We ran r2SCAN+rVV10 on Rb2OsCl6 (#139) and found that its cohesive energy with spin-orbit coupling is 3.47 eV/atom.
When NaLiWS4 (Cmcm) is calculated with r2SCAN+rVV10, the cohesive energy with spin-orbit coupling is 4.23 eV/atom.
We ran r²SCAN on RbNaTa2O6 (#123) and found that its cohesive energy with spin-orbit coupling is 6.24 eV/atom.
We ran r²SCAN on VPtSi (#62) and found that its cohesive energy with spin-orbit coupling is 5.59 eV/atom.
When LaHfF7 (#4) is calculated with r²SCAN, the cohesive energy with spin-orbit coupling is 6.02 eV/atom.
We ran r²SCAN on VIrSi (F-43m) and found that its cohesive energy with spin-orbit coupling is 5.96 eV/atom.
We ran r²SCAN on Na3Y3HfS8 (#166) and found that its cohesive energy with spin-orbit coupling is 5.07 eV/atom.
We ran r²SCAN on CaLaMgTaO6 (#7) and found that its cohesive energy with spin-orbit coupling is 6.62 eV/atom.
We ran r²SCAN on YScWO6 (#163) and found that its cohesive energy with spin-orbit coupling is 6.86 eV/atom.
We ran r²SCAN on NaPtF6 (R-3) and found that its cohesive energy with spin-orbit coupling is 3.35 eV/atom.
We ran r²SCAN on K2LiTaO4 (#82) and found that its cohesive energy with spin-orbit coupling is 5.27 eV/atom.